Computed values

Crystal; Space group; Case; Method; Remark; Result
intermetallic Mn2Ni4PtPd; Pmmm, no. 47; +1.5% biaxial strain in the (001) plane; DFT-PBEsol; -; "near-Fermi-level density of states (DOS, window half-width ≈ 0.2 eV) 1.001 states/eV per atom; spin polarisation near the Fermi level 10.07 %; maximum local spin moment 3.369 μB; E_strain 3.993 meV atom⁻¹; mean biaxial stress (tension positive) 3.614 GPa"
pyrite-type MgO2; -; Cl_O; r2SCAN with HSE06 band edges; -; E_ZPL (hole capture, initial charge -1) 3.39 eV
intermetallic Pd2Pt5Ga; Pbam, no. 55; -; DFT (r2SCAN); -; "mean net atomic charge of Pd from Bader analysis 0.03 e; mean net atomic charge of Pt from Bader analysis -0.20 e; mean net atomic charge of Ga from Bader analysis 0.91 e"
amorphous Fe72B14Co14; -; -; DFT (r2SCAN); a learned potential made the glass; "harmonic cV at 100 K 0.232 kJ/(kg K); harmonic cV at 150 K 0.328 kJ/(kg K); harmonic cV at 200 K 0.384 kJ/(kg K); harmonic cV at 250 K 0.417 kJ/(kg K); harmonic cV at room temperature 0.438 kJ/(kg K); harmonic cV at 400 K 0.462 kJ/(kg K)"
CaNi2B (calcium nickel boride); P6222, no. 180; -; DFT (r2SCAN); -; "interband part of Im ε(ω) at a photon energy of 3 eV 9.0; interband part of Im ε(ω) at a photon energy of 5 eV 5.3"
C11H6ClO3P; P-1; at 3 GPa; r2SCAN+D3(BJ); -; "maximum first-shell O–neighbour separation r_max 1.401 Å; ΔV/V0 -13.75 %"
La2Zn3Si6 (lanthanum zinc silicide); Cmcm, no. 63; -; DFT (r2SCAN); -; "real permittivity ε′ at 633 nm 14; absorptive part ε2 of the complex permittivity for 633 nm light 26"
Y2Mn3Ge4 (yttrium manganese germanide); Cmce, no. 64; -; DFT (r2SCAN); -; "bare plasma frequency ωpl 2.63 eV; root mean square (RMS) electron velocity on the Fermi surface 3.62 ×10⁵ m/s; resistivity–mean free path product (ρλ) 28.2 ×10⁻¹⁶ Ω m²; lowest plasma frequency ωp 1.94 eV; maximum plasma frequency 3.06 eV; figure of merit ρλ along the optimal transport axis 22.6 ×10⁻¹⁶ Ω m²"